crystal  symmetry  theory  remark  result
CoIrW$_{2}$  P4/mmm  r2SCAN  -  volume of the unit cell (4 atoms) 55.63 Å³
CuRh$_{2}$Ta  Pmmm  OFR2  -  conventional cell volume (Z = 1) 56.57 Å³
Cu$_{2}$SSnTe$_{2}$  P3m1  r²SCAN-L  -  volume of the unit cell 129.7 Å³; number of atoms in the cell 6
AsRh$_{4}$Sc$_{3}$Te$_{3}$Zr  P$\bar{4}$3m  r2SCAN  -  unit-cell volume 241.8 Å³; number of atoms in the cell 12
CsRbCdNiF6  F-43m  r2SCAN  not the ground state  volume of the conventional unit cell 625.5 Å³; number of atoms in the cell 40; volume per atom 15.64 Å³
Ga$_{4}$InP$_{5}$  I$\bar{4}$m2  PBEsol  -  unit-cell volume 422.0 Å³; number of formula units Z 2
Zr2VW3  P4/mmm  r2SCAN  -  volume of the unit cell 103.9 Å³; number of atoms in the cell 6
lutetium tantalate  Pmn2$_{1}$  SevenNet-0 (machine-learned potential)  -  volume of the conventional unit cell (12 atoms) 257.4 Å³; volume per atom 21.45 Å³
BaO$_{4}$Ru  I4$_{1}$/amd  r2SCAN  -  cell volume 452.6 Å³; number of atoms in the cell 24
Cs$_{3}$S$_{4}$Se  C2/m  r²SCAN+rVV10  -  volume of the unit cell 1160 Å³; number of atoms in the cell 32; volume per atom 36.26 Å³
Cu$_{2}$GaPd$_{4}$Y  R$\bar{3}$m  r2SCAN  -  unit-cell volume (hexagonal axes) 370.1 Å³; number of formula units Z 3; volume per atom 15.42 Å³
AgSbSe$_{3}$  Pnma  r²SCANh  -  volume of the unit cell (20 atoms) 536.6 Å³